First-principles data

With r²SCAN+rVV10, we obtain for C13H10ClN3O3 (P-1) an energy above hull of 272 meV/atom, a cohesive energy of 5.14 eV/atom and a density of 1.69 g/cm³.

Calculations on orthorhombic rubidium molybdate (Pnma) with DFT-r2SCAN yield an energy above hull of 7 meV/atom, a cohesive energy of 4.91 eV/atom and a density of 3.84 g/cm³. When Rb2MoO4 (Pnma) is measured, the density is 3.831 g/cm³ (II, orthorhombic, Pmcn setting, X-ray powder diffraction).

With r²SCAN+U+rVV10, we obtain for Cs3WCl7 (P4/mbm) an energy above hull of 37 meV/atom and a density of 3.88 g/cm³.

Calculations on SrAgBr6 (P-1) with r²SCAN+rVV10 yield an energy above hull of 56 meV/atom, a cohesive energy of 2.72 eV/atom and a density of 4.17 g/cm³.

Calculations on RbPbBr2Cl (I4/mcm) with r²SCAN+rVV10 yield an energy above hull of 54 meV/atom, a cohesive energy of 3.17 eV/atom, a density of 4.37 g/cm³ and a formation energy with spin-orbit coupling of -1.466 eV/atom.

With DFT-r2SCAN, we obtain for CaRu(PO4)2 (C2/m) an energy above hull of 17 meV/atom, a cohesive energy of 5.48 eV/atom and a density of 3.77 g/cm³.

With r²SCAN+rVV10, we obtain for FrTbTe2 (R-3m) (remark: 4f levels left out) an energy above hull of 0.0 meV/atom, a density of 6.64 g/cm³ and a formation energy with spin-orbit coupling of -1.616 eV/atom.

With r²SCAN+rVV10, we obtain for Cs2MgCl4 (Pnma) an energy above hull of 30 meV/atom, a cohesive energy of 3.55 eV/atom and a density of 3.08 g/cm³.

With r²SCAN+rVV10, we obtain for ordered Sr0.75Ca0.25I0.5Br1.5 (C2/m) an energy above hull of 70 meV/atom, a cohesive energy of 3.87 eV/atom, a density of 3.73 g/cm³ and a formation energy with spin-orbit coupling of -2.210 eV/atom.

With r²SCAN+U, we obtain for Rb2LiVCl6 (C2/m) an energy above hull of 0.0 meV/atom and a density of 2.92 g/cm³.

Calculations on K2PdAt4 (P4/mmm) with r²SCAN+rVV10 yield an energy above hull of 60 meV/atom, a density of 5.57 g/cm³ and a formation energy with spin-orbit coupling of -0.762 eV/atom.

With r²SCAN+U, we obtain for ZnFe2(SeO3)4 (Pc) an energy above hull of 1 meV/atom and a density of 4.26 g/cm³.

With r²SCAN+U, we obtain for CsSr2UO5 (Immm) an energy above hull of 0.0 meV/atom and a density of 6.25 g/cm³.

With r²SCAN+U+rVV10, we obtain for K2TlCrCl6 (P21/c) an energy above hull of 30 meV/atom, a density of 3.31 g/cm³ and a formation energy with spin-orbit coupling of -1.689 eV/atom.

With r²SCAN+rVV10, we obtain for Cs3ScSb2Te6 (C2/m) an energy above hull of 11 meV/atom, a cohesive energy of 3.18 eV/atom, a density of 5.32 g/cm³ and a formation energy with spin-orbit coupling of -0.903 eV/atom.

Calculations on UOSeBr (R3m) with r²SCAN+rVV10 yield an energy above hull of 100 meV/atom, a cohesive energy of 5.37 eV/atom, a density of 7.70 g/cm³ and a formation energy with spin-orbit coupling of -2.143 eV/atom.

With DFT-r2SCAN, we obtain for Sm3FeAlS7 (P63) (remark: 4f levels left out) an energy above hull of 3 meV/atom, a density of 4.92 g/cm³ and a net moment without 4f moments of 0.00 μB per formula unit.

Calculations on Tl6SI2Cl2 (C2/m) with r²SCAN+rVV10 yield an energy above hull of 52 meV/atom, a cohesive energy of 2.84 eV/atom, a density of 7.15 g/cm³ and a formation energy with spin-orbit coupling of -0.696 eV/atom.

Calculations on CdHClF2 (P21/m) with r²SCAN+rVV10 yield an energy above hull of 43 meV/atom, a cohesive energy of 3.18 eV/atom and a density of 5.04 g/cm³.

Calculations on Tl2FePu3O12 (C2/m) with DFT-r2SCAN yield an energy above hull of 139 meV/atom, a cohesive energy of 5.03 eV/atom, a density of 7.44 g/cm³ and a formation energy with spin-orbit coupling of -2.171 eV/atom.

With DFT-r2SCAN, we obtain for NaTlCeF6 (P-31c) an energy above hull of 66 meV/atom, a cohesive energy of 4.66 eV/atom, a density of 4.47 g/cm³ and a formation energy with spin-orbit coupling of -3.265 eV/atom.

With DFT-r2SCAN, we obtain for HgGaF6 (P-1) an energy above hull of 68 meV/atom, a cohesive energy of 3.09 eV/atom, a density of 6.02 g/cm³ and a formation energy with spin-orbit coupling of -2.024 eV/atom.

Calculations on C6H14N4O6 (P21/c) with r²SCAN+rVV10 yield an energy above hull of 110 meV/atom, a cohesive energy of 4.45 eV/atom and a density of 1.59 g/cm³.

With DFT-r2SCAN, we obtain for Fr2ReF7 (C2/c) an energy above hull of 0.0 meV/atom, a density of 6.51 g/cm³ and a formation energy with spin-orbit coupling of -2.715 eV/atom.

Calculations on Cu3AsO6 (P-1) with DFT-r2SCAN yield an energy above hull of 75 meV/atom, a cohesive energy of 4.02 eV/atom and a density of 5.92 g/cm³.

With DFT-r2SCAN, we obtain for CuScW2O8 (P-1) an energy above hull of 28 meV/atom, a cohesive energy of 6.28 eV/atom, a density of 7.02 g/cm³ and a formation energy with spin-orbit coupling of -2.392 eV/atom.

With r²SCAN+rVV10, we obtain for LiBr·2H2O (P21/c) an energy above hull of 0.0 meV/atom, a cohesive energy of 3.54 eV/atom and a density of 2.39 g/cm³.

With r²SCAN+rVV10, we obtain for CH5SeSBr3 (P1) an energy above hull of 24 meV/atom, a cohesive energy of 2.88 eV/atom and a density of 3.15 g/cm³.

Calculations on C18H14Br4N2O6 (P-1) with r²SCAN+rVV10 yield an energy above hull of 252 meV/atom, a cohesive energy of 4.93 eV/atom and a density of 2.27 g/cm³.

Calculations on Rb2ZnCl2F2 (I4/mmm) with DFT-r2SCAN yield an energy above hull of 50 meV/atom, a cohesive energy of 3.41 eV/atom and a density of 3.79 g/cm³.

With r²SCAN+rVV10, we obtain for IrSCl (P3m1) an energy above hull of 47 meV/atom, a cohesive energy of 4.58 eV/atom, a density of 7.39 g/cm³ and a formation energy with spin-orbit coupling of -0.571 eV/atom.

With DFT-r2SCAN, we obtain for ordered K0.5Na1.5SeO3 (P-3) an energy above hull of 21 meV/atom, a cohesive energy of 3.75 eV/atom and a density of 3.19 g/cm³.